| Compound | Symmetry | Method | Result |
|---|---|---|---|
| rhombohedral Y2AgBiO6 | R3, No. 146 | hybrid DFT (HSE06) | high-frequency relative permittivity 4.24; refractive index 2.06; optical birefringence 0.058; optical reflectivity at photon energies below E_g 0.120; electronic contribution to the polarizability 18.3 Å³ per formula unit |
| GdS2 | P21/c | r2SCAN and PBEsol | high-frequency relative permittivity 10.9; ε_ionic 12.1; refractive index 3.30; optical birefringence 0.562; optical reflectivity at photon energies below E_g 0.286; electronic contribution to the polarizability 11.4 Å³ per formula unit |
| monoclinic AgSeO4 | C2/c, No. 15 | hybrid DFT (HSE06) | high-frequency relative permittivity 3.73; refractive index 1.93; optical birefringence 0.320; optical reflectivity at photon energies below E_g 0.101; electronic contribution to the polarizability 10.6 Å³ per formula unit |
| β-LiUO2(AsO4) | - | DFT (r2SCAN) | high-frequency relative permittivity 3.23; ε_ionic 4.95; refractive index 1.80; optical birefringence 0.142; optical reflectivity at photon energies below E_g 0.081; electronic contribution to the polarizability 13.3 Å³ per formula unit |
| CaRuO3 | P6322 | PBEsol+U | high-frequency relative permittivity 7.75; ε_ionic 6.45; refractive index 2.78; optical birefringence 1.731; optical reflectivity at photon energies below E_g 0.222; electronic contribution to the polarizability 11.0 Å³ per formula unit |
| orthorhombic Ba2Mn2O5 | Pbam, No. 55 | hybrid DFT (HSE06) | high-frequency relative permittivity 4.99; refractive index 2.23; optical birefringence 0.032; optical reflectivity at photon energies below E_g 0.146; electronic contribution to the polarizability 17.3 Å³ per formula unit |